Calculations on C$_{38}$H$_{32}$F$_2$N$_2$Si$_2$ [P$\bar{1}$] with r²SCAN+rVV10 yield a ⟨V$_{Bader}$⟩(N) of 13.3 Å^3, a ⟨V$_{Bader}$⟩(H) of 6.7 Å^3, a ⟨V$_{Bader}$⟩(Si) of 4.2 Å^3, a ⟨V$_{Bader}$⟩(C) of 11.5 Å^3 and a ⟨V$_{Bader}$⟩(F) of 17.9 Å^3.

Calculations on Ba$_2$NZn [Pnma] with r²SCAN+rVV10 yield an occupation n_5p per Ba atom of 6.0, a mean energy of the filled barium 5p states measured from the Fermi level of -13.73 eV, an occupation n_3d per Zn atom of 10, a mean energy of the filled zinc 3d states measured from the Fermi level of -7.01 eV, an occupation n_2p per N atom of 4.7 and a mean energy of the filled nitrogen 2p states measured from the Fermi level of -2.01 eV.

With r²SCAN+rVV10, we obtain for Br$_6$LiTl$_2$Y [P2$_1$/c] a principal component of the electric field gradient at the yttrium site of -0.57 ×10²¹ V/m² and an electric field gradient asymmetry η at the yttrium nucleus of 0.65.

With r²SCAN+rVV10, we obtain for Tl4NpS4 [C2/m] a distance to the convex hull of 0.0 meV atom⁻¹, a cohesive energy (E$_{coh}$) of 3.92 eV atom⁻¹, a mass density of 7.89 g/cm3 and a formation enthalpy with spin-orbit coupling of -0.899 eV atom⁻¹.

With r2SCAN, we obtain for BSiY [P$\bar{6}$m2] a ⟨V$_{Bader}$⟩(Y) of 14.9 Å^3, a ⟨V$_{Bader}$⟩(Si) of 13.4 Å^3 and a ⟨V$_{Bader}$⟩(B) of 17.0 Å^3.

With r2SCAN, we obtain for AlGa$_2$Hf$_3$Ir$_2$Ni [Amm2] an elastic stiffness C44 of 85.5 GPa, an elastic stiffness C55 of 118 GPa and an elastic stiffness C66 of 114 GPa.

With r2SCAN, we obtain for CrFInO$_4$ [C2/m] (remark: has imaginary modes) an electronic part of the relative permittivity (ε$_{el}$) of 3.18, a RI of 1.78, a Δn of 0.117, an optical reflectivity at photon energies below E$_g$ of 0.079, an electronic polarisability of 11.0 Å³ per formula unit and a highest longitudinal-optic (LO) polar mode frequency of 1044 cm^-1.

Calculations on CaMn4Sb12 [Im-3] with r2SCAN yield a N(E$_F$) with SOC of 0.42 per eV per atom.

Calculations on C$_8$H$_{16}$Ba$_2$O$_{14}$ [P$\bar{1}$] with HSE06 yield an electronic part of the relative permittivity (ε$_{el}$) of 2.46, a RI of 1.57, a Δn of 0.097, an optical reflectivity at photon energies below E$_g$ of 0.049 and an electronic polarisability of 30.1 Å³ per formula unit.

Calculations on a lead-on-bismuth substitution (Pb$_\text{Bi}$) in BBaBiS$_4$ [C2/m] (at the chemical potential limit most favorable to the defect) with r²SCAN with HSE06 band edges yield an energy of formation for net charge +1 with the electron chemical potential at the VBM of -0.50 eV and an energy of formation for net charge -1 with the electron chemical potential at the VBM of 1.30 eV.

Calculations on IrNi$_2$Ta [P4/mmm] with r2SCAN yield a DOS(E$_F$) of 0.21 per eV per atom.

Calculations on an InO$_{14}$P$_4$Sb(1 0 0) slab [Pna2$_1$] (O termination above O, a half-occupied layer of O and O, from the bulk band edges) with HSE06 yield a surface EA of 5.38 eV.

With r2SCAN, we obtain for Al$_4$La$_3$ [Cmcm] a DOS(E$_F$) of 0.61 per eV per atom.

Calculations on CuGe$_2$Nb [P4/nmm] with r2SCAN yield an elastic stiffness C11 of 258 GPa, an elastic stiffness C12 of 116 GPa, an elastic stiffness C13 of 102 GPa, an elastic stiffness C33 of 227 GPa, an elastic stiffness C44 of 93.1 GPa and an elastic stiffness C66 of 113 GPa.

With r²SCAN with HSE06 band edges, we obtain for a nitrogen vacancy (V$_\text{N}$) in La$_5$Li$_5$N$_{12}$Si$_4$ [P$\bar{4}$b2] (Wyckoff site 8i, x = 0.03, y = 0.33, z = 0.81) a zero-phonon line (ZPL) for electron capture at q = +2 of 2.19 eV, a reorganisation energy λ for electron capture by a centre of charge +2 of 0.80 eV, an average phonon energy ⟨ħω⟩ for electron trapping at a defect of charge +2 of 60 meV, a Huang–Rhys factor S (lower bound, electron capture, q = +2) of 13.2, a classical barrier for nonradiative electron capture in the +2 charge state of 0.61 eV and a free-to-bound emission peak (radiative electron capture, initial q = +2) of 1.40 eV.

With r2SCAN, we obtain for Ba$_3$LaO$_4$ [C2/m] a 300 K resistivity of 8-nm-wide square nanowires from r2SCAN, corrected for spin-orbit interaction where applicable of 58.9 μΩ·cm, a Drude relaxation time at 300 K (r2SCAN, with any spin-orbit correction) of 11.9 fs, a phonon-limited resistivity at 77 K from the Ziman formula (r2SCAN, including any spin-orbit correction) of 4.10 μΩ·cm, a bare plasma frequency from the r2SCAN functional, after any correction for spin-orbit effects of 3.52 eV, a (1/ρ)(dρ/dT) of the phonon-limited resistivity at 300 K in r2SCAN with any SOC correction of 0.385 % per K and a resistivity anisotropy ρ$_{max}$/ρ$_{min}$ of 1.20.

With r2SCAN, we obtain for BaO$_6$PdPt [P312] (T = 300 K) a median v$_g$ (heat carriers, lowest-κ direction) of 1.5 km/s and a median lifetime of phonons carrying heat along the worst-conducting direction of 16 ps.

Calculations on Ag$_5$SnZn$_2$ [I4/mmm] with r2SCAN yield a principal component of the electric field gradient at the zinc site of 2.09 ×10²¹ V/m², an electric field gradient asymmetry η at the zinc nucleus of 0.32, a magnitude of e²qQ/h at the Zn site of 6.16 MHz, a maximum zinc nuclear quadrupole resonance (NQR) frequency of 1.81 MHz, a principal component of the electric field gradient at the tin site of -2.17 ×10²¹ V/m² and an electric field gradient asymmetry η at the tin nucleus of 0.00.

Calculations on AgK$_2$S$_4$V [Fddd] with r²SCAN + SOC yield a 900 K conductivity-to-relaxation-time ratio (undoped) of 0.0011 ×10¹⁸ per Ω m s.

Calculations on Au$_4$BaBi$_2$Ca [R$\bar{3}$m] with r²SCAN+rVV10 yield an electric field gradient asymmetry η at the bismuth nucleus of 0.00, a magnitude of e²qQ/h at the Bi site of 184 MHz and a maximum bismuth nuclear quadrupole resonance (NQR) frequency of 30.6 MHz.

Calculations on FFeO [P4$_2$/m] with r²SCAN+U yield a distance to the convex hull of 2 meV atom⁻¹ and a mass density of 4.61 g/cm3. As measured, FFeO (rutile, P42/mnm) has a density of 4.56 g/cm³ (X-ray density, X-ray cell).

Calculations on UO2(SO4) [P-1] with HSE06 yield a theoretical band gap of 4.22 eV.

Calculations on a KO$_2$Y(0001) slab [R$\bar{3}$m] (a half-occupied layer of K termination above O, from the bulk band edges) with HSE06 (remark: The ionisation energy lies outside the usual range, so it may be wrong) yield a surface IP of 2.20 eV.

With r2SCAN, we obtain for Br$_2$Cs$_2$F$_2$Pb [I4/mmm] a r²SCAN energy gap without spin-orbit interaction of 3.64 eV.

Calculations on InSn2Te3 [Immm] with r²SCAN+rVV10 yield an In 5s partial density of states at the Fermi level per eV per In atom of 0.55, an In 5p partial density of states at the Fermi level per eV per In atom of 0.12, a Sn 5s partial density of states at the Fermi level per eV per Sn atom of 0.058, a Sn 5p partial density of states at the Fermi level per eV per Sn atom of 0.21, a Te 5s partial density of states at the Fermi level per eV per Te atom of 0.024 and a Te 5p partial density of states at the Fermi level per eV per Te atom of 0.30.

With r²SCAN shifted to the HSE06 gap, we obtain for BrRe$_3$Se$_4$ [P2$_1$/c] a zero-frequency electronic refractive index of 2.94, an electronic part of the relative permittivity (ε$_{el}$) of 8.64, a n(589 nm) of 3.35, a birefringence Δn at long wavelengths of 0.175, a refractive-index anisotropy at 589 nm of 0.311 and an optical absorption edge at 1 μm⁻¹ (direct transitions only) of 2.31 eV.

Calculations on the HfSe$_3$(101)/WO$_3$(001) interface, coincidence cell 2 with r²SCAN+rVV10 yield a work of separation (WoS) of 0.299 J m⁻², a minimum distance across the interface d$_{min}$ of 2.30 Å and an interface dipole Δ of -1.07 eV.

With HSE06 + SOC, we obtain for CdSTe$_4$Zn$_4$ [Imm2] a thermopower S (undoped, T = 900 K) of -604 uV/K.

With r2SCAN, we obtain for a CaCuF$_4$(0 0 1) slab [I4/mcm] (a half-occupied layer of Cu termination above 2 F) an E$_{surf}$ of 0.67 J m⁻².

Calculations on LaNiSn [C2/m] with r2SCAN yield an intraband plasma frequency of 3.38 eV, a Fermi velocity v$_F$ (rms) of 3.81 ×10⁵ m/s, a ρ·λ of 17.6 ×10⁻¹⁶ Ω m², an ω$_p$,min of 3.25 eV, a Drude plasma energy (maximum over directions) of 3.55 eV and a ρλ along the most favorable axis of 15.7 ×10⁻¹⁶ Ω m².

Calculations on C9H3BCl4F2N2 [P-1] with r²SCAN+rVV10 yield an electron DOS effective mass of 7.0 m0, an effective conduction band density of states (300 K) of 4.6e+20 cm⁻³, a gap to the next-higher conduction band of 0.16 eV, an effective mass (holes) of 3.5 m0, a hole DOS mass m$_{dh}$ of 4.4 m0 and a N$_V$ (300 K) of 2.3e+20 cm⁻³.

With HSE06, we obtain for As$_2$BaPd$_2$Pt [I4/mmm] a theoretical band gap with SOC of 0.00 eV.